Simulation summary

| crystal | symmetry | functional | result |
|---|---|---|---|
| C2Ge5Sn | Pmm2 | GGA-PBEsol | unit-cell volume 134.2 Å³; number of atoms in the cell 8 |
| NiCu5 | P4/mmm | PET-OMat-S (machine-learned potential) | unit-cell volume 69.46 Å³; number of formula units Z 1 |
| CaHf2MgP4 | P4/mmm | r²SCAN | unit-cell volume 154.5 Å³; number of atoms in the cell 8; volume per atom 19.32 Å³ |
| AlFe9La2 | Cmmm | r²SCAN | unit-cell volume 382.8 Å³; number of formula units Z 2 |
| La4Te3SO4 | Cm | GGA-PBE | unit-cell volume (24 atoms) 549.0 Å³; volume per atom 22.87 Å³ |
| CNNb2Ta2 | P3m1 | LDA | unit-cell volume 79.80 Å³; number of formula units Z 1 |
| Pb4S3Se2Sn | I4mm | GGA-PBEsol | unit-cell volume (20 atoms) 526.2 Å³; volume per atom 26.31 Å³ |
| PdNiAuIn | Pmmm | HSE | unit-cell volume (4 atoms) 62.31 Å³ |
| D022 tantalum trialuminide | I4/mmm | vdW-DF-cx | unit-cell volume 126.8 Å³; number of atoms in the cell 8 |
| AgNaSe2Tl2 | Ibam | r²SCAN+rVV10 | unit-cell volume 626.2 Å³; number of atoms in the cell 24; volume per atom 26.09 Å³ |
| BrCl3Sb4Sn8 | R-3m | MACE-MPA-0 (machine-learned potential) | unit-cell volume (hexagonal axes) 1488 Å³; number of atoms in the cell 48 |
| B2HfNb | Amm2 | LDA | unit-cell volume (Z = 2) 93.28 Å³ |
| Ga2LaRh2 | P4/nmm | r²SCAN | unit-cell volume (Z = 2) 188.2 Å³ |
| sodium oxalate (Na2C2O4) | Immm | HSE | unit-cell volume (16 atoms) 197.1 Å³; volume per atom 12.32 Å³ |
| NbTaV4 | F-43m | PET-OMat-S (machine-learned potential) | unit-cell volume 364.9 Å³; number of formula units Z 4 |
| Cl6CoK2Pb | P-1 | r²SCAN+U+rVV10 | unit-cell volume (10 atoms) 271.6 Å³ |